## indium zirconium nitride InZr<sub>3</sub>N<sub>2</sub> [P6<sub>3</sub>/mmc], (10-12) surface
r²SCAN results
work function φ: 3.3 eV

## Nb3Ir4Ga [P4/mmm]
r²SCAN results
ħω_p (intraband, unscreened): 6.55 eV
lowest of the three principal unscreened plasma energies: 5.36 eV
total solar absorptance of an opaque surface: 39 %
fraction of daylight transmitted by a 10-nm-thick film: 14 %
energy width ΔE of the hyperbolic window: 0.00 eV
average interband ε₂ between 800 and 2500 nm: 21

## Mg3ZnO4 [Cmmm], F on O's site, site 4h at 0.25 0 0.5, in the growth that favours it most
r2SCAN with HSE06 band edges results
remark: further charges may be stable
formation energy (charge +1, Fermi level at VBM): -2.46 eV
formation energy (charge -1, Fermi level at VBM): 8.36 eV

## LiTiRuAs [F-43m]
GGA-PBEsol results
total (electronic + ionic) dielectric constant: 36

## SbB3O6 [C2], at 600 K
r²SCAN results
frequency at 90% cumulative lattice thermal conductivity: 635 cm-1

## PS<sub>5</sub>Ti<sub>4</sub> [C2/m]
r²SCAN results
400–700 nm absorption cross section per volume of a sphere in water in the small-particle limit: 18 μm²/μm³
700–1350 nm absorption cross section per volume of a sphere in water in the small-particle limit: 9.6 μm²/μm³

## copper cadmium gallium telluride CuCd<sub>2</sub>GaTe<sub>4</sub> [I-42m], hole-type charge carriers
HSE06 with spin–orbit coupling results
peak relaxation-time-normalized power factor at 300 K: 5.4 ×10¹⁰ W/(m K² s)
peak relaxation-time-normalized power factor at 600 K: 15 ×10¹⁰ W/(m K² s)
peak relaxation-time-normalized power factor at 900 K: 29 ×10¹⁰ W/(m K² s)

## LiNO3 [R-3c]
DFT-LDA results
unit cell dimension a: 4.590 Å
c lattice constant: 14.326 Å
experimental value: a = 4.692, c = 15.206 Å (calcite type (NaNO3 structure), hexagonal cell, 293 K)

## cesium rubidium plutonium oxide Cs<sub>2</sub>Rb<sub>2</sub>PuO<sub>6</sub> [C2/m]
r²SCAN results
energy spacing of the two uppermost valence bands: 0.00 eV

## intermetallic SrMgAgAl<sub>2</sub> [Imm2]
r²SCAN results
formation enthalpy: -0.2 eV atom⁻¹

## Fe6O7F5 [C2], at 300 K
r2SCAN+U results
cutoff frequency for 50% of the phonon heat transport in 100 nm grains: 95 cm-1
cutoff frequency for 90% of the phonon heat transport in 100 nm grains: 251 cm-1

## BrGaN [C2/m]
rVV10 results
directionally averaged hole effective mass (harmonic mean): 0.576 m_e

## C10H7F3N2O2S [P-1]
r2SCAN+rVV10 results
n(N 2p) per atom summed over filled states: 3.3
nitrogen 2p band centre (filled states only, valence band top at zero): -4.54 eV
n(S 3p) per atom summed over filled states: 1.6
sulfur 3p band centre (filled states only, valence band top at zero): -6.86 eV
n(F 2p) per atom summed over filled states: 5.1
fluorine 2p band centre (filled states only, valence band top at zero): -6.21 eV

## CCr<sub>2</sub>PZr [Cmcm]
r²SCAN results
atomic volume: 13 Å³ per atom

## H<sub>4</sub>NO<sub>3</sub>P [P2<sub>1</sub>2<sub>1</sub>2<sub>1</sub>]
r2SCAN with spin–orbit coupling results
magnitude of the valence-band spin splitting: 1 meV
spin splitting of the conduction band: 0.00 meV

## neodymium antimonide (100) (Fm-3m)/AuSn(10-11) (P6<sub>3</sub>/mmc) interface
r2SCAN+rVV10 results
work of separation: 1.27 J m⁻²
minimum interfacial distance: 2.78 Å
ΔΦ (NdSb relative to AuSn): -0.67 eV

## β-Ga2O3 [C2/m], Ni on Ga's site, site 4i at 0.34 0 0.19
HSE results
(1+/0) defect level above the top of the valence band: 1.03 eV
(1+/0) defect level below the bottom of the conduction band: 3.18 eV
(0/1-) defect level above the top of the valence band: 1.72 eV
(0/1-) defect level below the bottom of the conduction band: 2.49 eV

## melt-quenched amorphous Si–Sr–Zr–O–N (20 at.% Si, 11.8 at.% Sr, 7.4 at.% Zr, 49.3 at.% O and 11.6 at.% N)
r2SCAN+rVV10 results
remark: a learned potential made the glass
⟨Z*⟩ of N: -2.36 e
⟨Z*⟩ of O: -1.99 e
⟨Z*⟩ of Si: 3.16 e
⟨Z*⟩ of Sr: 2.51 e
⟨Z*⟩ of Zr: 4.41 e

## CuHg2GaSe4 [I-42m]
HSE results
computed smallest valence-to-conduction band separation at the same k-point: 0.51 eV
computed energy gap including spin-orbit interaction: 0.41 eV
crystal density: 6.89 g/cm³
decomposition energy (negative if stable): 16 meV atom⁻¹

## bismuth oxide Bi<sub>2</sub>O<sub>3</sub> [Ia-3]
r²SCAN results
crystal density: 9.02 g/cm³
E<sub>coh</sub> per atom: 3.79 eV atom⁻¹
experimental value: Bi2O3 (monoclinic, P21/c): cohesive energy = 3.573 eV per atom (0 K); Bi2O3 (α (bismite), P21/c): density = 9.371 g/cm³ (298 K, X-ray density)

## AuCu<sub>2</sub>GeSe<sub>4</sub> [I-42m]
r²SCAN results
absorptive part of the interband relative permittivity at 0.5 eV: 18
absorptive part of the interband relative permittivity at 0.75 eV: 11
absorptive part of the interband relative permittivity at 1 eV: 5.4
absorptive part of the interband relative permittivity at 1.25 eV: 3.4
absorptive part of the interband relative permittivity at 1.5 eV: 5.1
absorptive part of the interband relative permittivity at 2 eV: 5.6

## W3VS6Se2 [Imm2], P substituting for S (next to 3 W), 1 in 12
r²SCAN results
electronic density of states near the Fermi level (within about 0.4 eV): 0.406 states/eV per atom

## intermetallic CoPd<sub>4</sub>Pt<sub>4</sub> [I4/mmm]
r²SCAN results
average Co Bader charge: 0.75 e
average Pd Bader charge: 0.04 e
average Pt Bader charge: -0.23 e

## intermetallic V<sub>5</sub>Zn<sub>2</sub>Al [I4/mmm]
BEEF-vdW results
atomic volume: 14 Å³ per atom